{"compound": "zinc-blende beryllium monosulfide", "system": "r2SCAN-optimized structure", "method": "HSE06 with spin-orbit coupling", "calculated Eg [eV]": 4.05, "expt.": "band gap = 5.5 eV"}